Simulation summary

Cu₂ZnGeSe₂S₂ (Pmn2₁) by HSE06 + SOC -> ratio of a-axis electrical conductivity to relaxation time at 900 K without doping 0.00071 ×10¹⁸ per Ω m s, b-axis electrical conductivity per relaxation time σ/τ of the undoped material at 900 K 0.00040 ×10¹⁸ per Ω m s, intrinsic c-axis conductivity per unit relaxation time (σ_c/τ) at T = 900 K 0.00048 ×10¹⁸ per Ω m s
NaCuO2 (C2/m) by r²SCAN + SOC (remark: The undoped crystal's own electrons and holes change the coefficient by 10 μV/K or more up to 10¹⁸ per cm³ at 600 K and up to 10¹⁹ at 900 K, and the second set's often at heavier doping and lower temperature too. Those values, of which some even have their sign reversed, hang on the gap, and on giving electrons and holes the same relaxation time. r2SCAN usually makes a gap too narrow. HSE06 gives these bands a gap of 2.52 eV) -> ratio of electrical conductivity to relaxation time at 600 K without doping 0.0051 ×10¹⁸ per Ω m s, ratio of electrical conductivity to relaxation time at 900 K without doping 0.15 ×10¹⁸ per Ω m s
ordered Mg₀.₅Cd₀.₅Te (P3m1) by r²SCAN + SOC -> ratio of a-axis electrical conductivity to relaxation time at 900 K without doping 0.00017 ×10¹⁸ per Ω m s, intrinsic c-axis conductivity per unit relaxation time (σ_c/τ) at T = 900 K 0.00012 ×10¹⁸ per Ω m s
ZnSc2Se4 (Fd-3m) by r²SCAN + SOC (remark: The undoped crystal's own electrons and holes change the coefficient by 10 μV/K or more up to 10¹⁸ per cm³ at 600 K and up to 10¹⁹ at 900 K, and the second set's often at heavier doping and lower temperature too. Those values, of which some even have their sign reversed, hang on the gap, and on giving electrons and holes the same relaxation time. r2SCAN usually makes a gap too narrow. HSE06 gives these bands a gap of 0.85 eV) -> ratio of electrical conductivity to relaxation time at 300 K without doping 0.00076 ×10¹⁸ per Ω m s, ratio of electrical conductivity to relaxation time at 600 K without doping 0.081 ×10¹⁸ per Ω m s, ratio of electrical conductivity to relaxation time at 900 K without doping 0.49 ×10¹⁸ per Ω m s
SnSe₃ (P2₁/m) by r²SCAN + SOC (remark: The undoped crystal's own electrons and holes change the coefficient by 10 μV/K or more up to 10²⁰ per cm³ at 300 K, up to 10²⁰ at 600 K and up to 10²¹ at 900 K, and the second set's often at heavier doping and lower temperature too. Those values hang on the overlap, and on giving electrons and holes the same relaxation time. r2SCAN can close a real gap. HSE06 gives these bands no gap) -> smallest eigenvalue of the σ/τ tensor at zero doping and 300 K 18 ×10¹⁸ per Ω m s, smallest eigenvalue of the σ/τ tensor at zero doping and 600 K 20 ×10¹⁸ per Ω m s, smallest eigenvalue of the σ/τ tensor at zero doping and 900 K 24 ×10¹⁸ per Ω m s
HfZr₂Pt₄Sb₄ (I4̄2m) by HSE06 + SOC -> ratio of a-axis electrical conductivity to relaxation time at 600 K without doping 7.5e-05 ×10¹⁸ per Ω m s, ratio of a-axis electrical conductivity to relaxation time at 900 K without doping 0.0060 ×10¹⁸ per Ω m s, intrinsic c-axis conductivity per unit relaxation time (σ_c/τ) at T = 600 K 4e-05 ×10¹⁸ per Ω m s, intrinsic c-axis conductivity per unit relaxation time (σ_c/τ) at T = 900 K 0.0038 ×10¹⁸ per Ω m s
AuAsS (Pca2₁) by r²SCAN + SOC (remark: The undoped crystal's own electrons and holes change the coefficient by 10 μV/K or more up to 10¹⁸ per cm³ at 600 K and up to 10¹⁹ at 900 K, and the second set's often at heavier doping and lower temperature too. Those values hang on the gap, and on giving electrons and holes the same relaxation time. r2SCAN usually makes a gap too narrow. HSE06 gives these bands a gap of 0.84 eV) -> intrinsic c-axis conductivity per unit relaxation time (σ_c/τ) at T = 300 K 0.00015 ×10¹⁸ per Ω m s, intrinsic c-axis conductivity per unit relaxation time (σ_c/τ) at T = 600 K 0.061 ×10¹⁸ per Ω m s, intrinsic c-axis conductivity per unit relaxation time (σ_c/τ) at T = 900 K 0.54 ×10¹⁸ per Ω m s
La₄O₄Se₃ (Amm2) by r²SCAN + SOC -> ratio of a-axis electrical conductivity to relaxation time at 900 K without doping 0.0010 ×10¹⁸ per Ω m s, b-axis electrical conductivity per relaxation time σ/τ of the undoped material at 900 K 4e-05 ×10¹⁸ per Ω m s, intrinsic c-axis conductivity per unit relaxation time (σ_c/τ) at T = 900 K 1.1e-05 ×10¹⁸ per Ω m s
Cu₂CdSnSe₂S₂ (Fmm2) by r²SCAN + SOC (remark: The undoped crystal's own electrons and holes change the coefficient by 10 μV/K or more up to 10¹⁸ per cm³ at 300 K, up to 10¹⁹ at 600 K and up to 10²⁰ at 900 K, and the second set's often at heavier doping and lower temperature too. Those values, of which some even have their sign reversed, hang on the gap, and on giving electrons and holes the same relaxation time. r2SCAN usually makes a gap too narrow. HSE06 gives these bands a gap of 0.82 eV) -> intrinsic c-axis conductivity per unit relaxation time (σ_c/τ) at T = 300 K 0.055 ×10¹⁸ per Ω m s, intrinsic c-axis conductivity per unit relaxation time (σ_c/τ) at T = 600 K 0.73 ×10¹⁸ per Ω m s, intrinsic c-axis conductivity per unit relaxation time (σ_c/τ) at T = 900 K 2.1 ×10¹⁸ per Ω m s
Ag₃AsSe₄ (I4̄2m) by r²SCAN + SOC (remark: The undoped crystal's own electrons and holes change the coefficient by 10 μV/K or more up to 10¹⁹ per cm³ at 300 K, up to 10²⁰ at 600 K and up to 10²⁰ at 900 K, and the second set's often at heavier doping and lower temperature too. Those values, of which some even have their sign reversed, hang on the gap, and on giving electrons and holes the same relaxation time. r2SCAN usually makes a gap too narrow. HSE06 gives these bands a gap of 0.56 eV) -> ratio of electrical conductivity to relaxation time at 300 K without doping 0.45 ×10¹⁸ per Ω m s, ratio of electrical conductivity to relaxation time at 600 K without doping 1.4 ×10¹⁸ per Ω m s, ratio of electrical conductivity to relaxation time at 900 K without doping 3.2 ×10¹⁸ per Ω m s
Sc₃OsC₄ (C2/m) by HSE06 + SOC -> smallest eigenvalue of the σ/τ tensor at zero doping and 300 K 40 ×10¹⁸ per Ω m s, smallest eigenvalue of the σ/τ tensor at zero doping and 600 K 42 ×10¹⁸ per Ω m s, smallest eigenvalue of the σ/τ tensor at zero doping and 900 K 44 ×10¹⁸ per Ω m s
Th₂N₂Te (I4/mmm) by r²SCAN + SOC -> ratio of a-axis electrical conductivity to relaxation time at 900 K without doping 0.00028 ×10¹⁸ per Ω m s, intrinsic c-axis conductivity per unit relaxation time (σ_c/τ) at T = 900 K 7.6e-05 ×10¹⁸ per Ω m s
PbSe (P6₃mc) by r²SCAN + SOC (remark: The undoped crystal's own electrons and holes change the coefficient by 10 μV/K or more up to 10¹⁸ per cm³ at 300 K, up to 10¹⁹ at 600 K and up to 10²⁰ at 900 K, and the second set's often at heavier doping and lower temperature too. Those values, of which some even have their sign reversed, hang on the gap, and on giving electrons and holes the same relaxation time. r2SCAN usually makes a gap too narrow. HSE06 gives these bands a gap of 0.11 eV) -> ratio of a-axis electrical conductivity to relaxation time at 300 K without doping 0.64 ×10¹⁸ per Ω m s, ratio of a-axis electrical conductivity to relaxation time at 600 K without doping 2.5 ×10¹⁸ per Ω m s, ratio of a-axis electrical conductivity to relaxation time at 900 K without doping 5.7 ×10¹⁸ per Ω m s, intrinsic c-axis conductivity per unit relaxation time (σ_c/τ) at T = 300 K 0.88 ×10¹⁸ per Ω m s, intrinsic c-axis conductivity per unit relaxation time (σ_c/τ) at T = 600 K 3.9 ×10¹⁸ per Ω m s, intrinsic c-axis conductivity per unit relaxation time (σ_c/τ) at T = 900 K 9.2 ×10¹⁸ per Ω m s